Crystal	Space group	System	Method	Remark	Result
Ca$_2$Co	Pnma	-	r2SCAN+rVV10	-	g(E$_F$) 0.83 per eV per atom
Sr3MgGe2O8	C2/c	-	DFT (r2SCAN)	-	germanium 4s occupation number per atom 0.5; germanium 4s band centre (filled states only, valence band top at zero) -6.25 eV; germanium 4p occupation number per atom 1.0; germanium 4p band centre (filled states only, valence band top at zero) -3.31 eV; oxygen 2p occupation number per atom 5.2; oxygen 2p band centre (filled states only, valence band top at zero) -1.60 eV
Sr$_2$P$_6$O$_{17}$	P2$_1$	Cl atom occupying an O lattice site, 2a (0.46, 0.52, 0.56), allowed μ$_i$ giving the lowest defect ΔH$_f$	r2SCAN with HSE06 band edges	-	defect formation energy of the +1 charge state for E$_F$ at the valence band edge -2.12 eV; defect formation energy of the 0 charge state for E$_F$ at the valence band edge 2.58 eV; defect formation energy of the -1 charge state for E$_F$ at the valence band edge 6.40 eV
GaAl$_2$P$_3$	Cc	-	hybrid DFT (HSE06)	-	a 6.696 Å; lattice constant b 11.60 Å; cell length c 6.697 Å; mass per unit volume 2.933 g/cm3; mean distance to the closest neighbouring atom 2.367 Å; β (conventional cell) 109.5 degrees
Cu(OH)F	P2$_1$/c	-	hybrid DFT (HSE06)	-	computed energy gap 4.3 eV
BaSe$_2$	C2/c	As atom occupying a Se lattice site	r2SCAN+rVV10 with HSE06 band edges	-	ZPL energy for hole capture by the -1 charge state 1.15 eV; Franck–Condon shift for hole capture at charge -1 0.41 eV; mean phonon energy of the q → q + 1 hole-capture transition with q = -1 17 meV; lower limit on the Huang–Rhys factor for hole capture by a center of charge -1 24.2; classical activation energy for non-radiative capture of a hole by the defect with charge -1 0.34 eV; PL peak position for radiative hole capture by the -1 charge state 0.74 eV
Na$_2$Cu(CO$_3$)(PO$_4$)	P2$_1$/m	-	DFT (r2SCAN)	-	hole effective mass along [010] 5.2 mₑ; m$_h$* (3° from a) 18 mₑ
Pmn2$_1$ Ag$_3$AsS$_4$(010) on a R-3m Sb$_2$Te$_3$(0001) substrate	-	-	r2SCAN+rVV10 with HSE06 band edges	-	valence band offset of the film with respect to the substrate -1.10 eV; conduction band offset of the film with respect to the substrate 0.275 eV
LiSrBi	P6$_3$/mmc	-	AM05	-	hole effective mass m$_h$* harmonically averaged over directions 0.094 mₑ
C$_{26}$H$_{28}$CoN$_6$O$_8$	P-1	-	hybrid DFT (HSE06)	-	computed energy gap 3.3 eV
AgCr$_2$Se$_4$	Fd-3m	-	DFT (r2SCAN)	without LO-TO splitting	ω$_{max}$(Γ) 263 cm-1
AgF$_2$	P2$_1$/c	(001) in-plane biaxial strain of +0.5%	DFT-PBEsol	-	softest optical mode frequency at q = 0 (negative if unstable) 54.77 cm-1
La$_3$Ir$_4$Ge$_4$	Immm	-	DFT (r2SCAN)	-	C11 185 GPa; C12 96.2 GPa; C13 78.5 GPa; C22 220 GPa; C23 123 GPa; C33 220 GPa
CaRh3SnGe	P-6m2	-	DFT (r2SCAN)	-	Ca-site V$_{zz}$ 0.85 ×10²¹ V/m²; (V$_{xx}$ − V$_{yy}$)/V$_{zz}$ at the Ca site 0.00; unsigned quadrupole coupling constant (QCC) of Ca 0.834 MHz; highest pure quadrupole resonance frequency of calcium 0.179 MHz; Rh-site V$_{zz}$ 5.31 ×10²¹ V/m²; (V$_{xx}$ − V$_{yy}$)/V$_{zz}$ at the Rh site 0.22
trigonal cesium lithium protactinium chloride CsLiPaCl₆	P3̄1c, no. 163	-	r2SCAN+rVV10 shifted to the HSE06 gap	-	RI (long-wavelength limit) 1.60; ε$_{inf}$ 2.56; real part of the complex refractive index at 589 nm 1.62; static electronic birefringence 0.004; birefringence at 589 nm 0.005; Abbe's number 47
La$_2$PdAu$_2$	C2/m	-	DFT (r2SCAN)	-	d$_{NN}$(Pd–Au) 2.74 Å; d$_{NN}$(La–Pd) 3.02 Å